First-principles data

| formula | symmetry | functional | result |
|---|---|---|---|
| RbCuC2 | P4/mmm | DFT (PBEsol) | unit-cell volume (Z = 1) 97.58 Å³ |
| tetragonal MnCuO2 | I4122 | DFT (r2SCAN) | cell volume V (Z = 4) 180.2 Å³ |
| tetragonal LaCuAl5 | P4/mmm | DFT (r2SCAN) | conventional cell volume 134.0 Å³; number of formula units Z 1 |
| orthorhombic In2AsSb | Pmc21 | DFT (r2SCAN) | unit cell volume 254.2 Å³; number of formula units Z 2 |